First-principles data

r2SCAN gives SrRh3Si2 (space group P6/mmm, hexagonal) a Bader partial charge averaged over Sr sites of 1.40 e, a Bader partial charge averaged over Rh sites of -0.86 e and a Bader partial charge averaged over Si sites of 0.60 e.